First-principles data

Ca<sub>4</sub>AuIn<sub>3</sub> in Im-3m by PBEsol → net magnetic moment 0.00 μB/atom
Ca<sub>2</sub>PF in R-3m by r2SCAN → density 2.59 g/cm³, energy above competing phases 214 meV/atom, cohesive energy 4.32 eV/atom